Computed values

orthorhombic Nb2CaO4(0 0 1) slab in Cmcm | r2SCAN | r2SCAN E_ads(N2, molecular): -1.01 eV